DFT results

Compound, Space group, System, Functional, Remark, Result, experiment
WTe2, P-6m2, -, r2SCAN+rVV10, without LO-TO splitting, highest optical phonon frequency at Γ 247 cm^-1, -
Ti6FeP2, P-62m, -, r²SCAN, -, V/N 14.7 Å³/atom, -
Y3Au2Ag3, P-62m, -, r²SCAN, -, unit-cell parameter a 7.463 angstrom; lattice parameter c 3.758 angstrom; mass density 9.017 g/cm³; mean nearest-neighbor separation 2.943 angstrom; minimum first-shell distance around Y 2.959 angstrom; longest Y–X distance (X = first-shell neighbor) 3.381 angstrom, -
EuTa2S6, P-3, -, r²SCAN, -, formation enthalpy -1.38 eV per atom, -
Sc6RuGe2, P-62m, -, r²SCAN, -, modulus of elasticity in shear 48.8 GPa; E 124 GPa; Poisson's ratio 0.27; mass density 4.66 g/cm³; modulus of hydrostatic compression 89.2 GPa; universal anisotropy 0.30, -
RbTaF6, Fm-3m, +3% uniaxial strain along [111], G0W0+BSE, -, Eb (lowest direct exciton) 4.919 eV; EX (lowest bright state) 7.184 eV; index of refraction n at a wavelength of 589 nm accounting for electron-hole attraction 1.324, -
Sc2S3, R-3c, -, r²SCAN, -, unit-cell parameter a 6.460 angstrom; lattice parameter c 17.64 angstrom; mass density 2.909 g/cm³; mean nearest-neighbor separation 2.558 angstrom, Sc2S3 (Fddd): density 2.917 g/cm³ (x-ray)
"amorphous germanium-arsenic-tellurium-selenium (36 at.% Ge, 20 at.% As, 19 at.% Te and 25 at.% Se)", -, -, r2SCAN+rVV10, a learned potential made the glass; this method failed its lab check; its conductivities tend to be low, Allen-Feldman thermal conductivity at 600 K 0.160 W/(m·K), -
CrRhZnGa, F-43m, -, r²SCAN, -, reflectivity at 450 nm 46 %; reflectivity at 550 nm 48 %; reflectivity at 633 nm 45 %; reflectivity at 650 nm 44 %, -
Tl2NpI2Cl4, C2/m, -, r2SCAN+rVV10, -, NV (300 K) 2.4e+20 per cm³; energy offset ΔE to the next same-spin valence band 0.02 eV; energy distance to the opposite-spin VBM 0.29 eV, -
Ca3Ni4Si4N3, I4/mmm, -, GGA-PBEsol, -, formation enthalpy -0.92 eV per atom, -
SrPuCl6, R-3, -, r2SCAN+rVV10 shifted to the HSE06 gap, -, long-wavelength index of refraction 1.78; high-frequency dielectric constant ε∞ 3.17; 589 nm refractive index 1.83; static electronic birefringence 0.035; optical birefringence at 589 nm 0.046; Abbe coefficient 21, -